| Formula | Symmetry | Theory | Result |
|---|---|---|---|
| orthorhombic AgInSe4Sn | Imma, no. 74 | r2SCAN+rVV10 | unit cell volume 720.7 Å³; number of formula units Z 4 |
| post-perovskite magnesium metasilicate | - | PET-OMAD-S (machine-learned potential) | unit cell volume (20 atoms) 163.8 Å³ |
| monoclinic Ba2O2S2Si | P21/m, no. 11 | r2SCAN | unit cell volume 309.7 Å³; number of atoms in the cell 14 |
| WS3 | P-421m | optB88-vdW | unit cell volume (16 atoms) 499.5 Å³ |
| Na3CuTi2S6 | C2/m | r2SCAN | unit cell volume 439.7 Å³; number of atoms in the cell 24 |
| monoclinic Ba2N3Ta | C2/c, no. 15 | HSE06 | unit cell volume (48 atoms) 970.4 Å³; volume per atom 20.22 Å³ |
| monoclinic F2Hg2O | C2/m, no. 12 | r2SCAN | unit cell volume (20 atoms) 317.2 Å³ |
| trigonal H4Ni3O5 | P-3m1, no. 164 | r2SCAN+U+rVV10 | unit cell volume (12 atoms) 94.56 Å³; volume per atom 7.880 Å³ |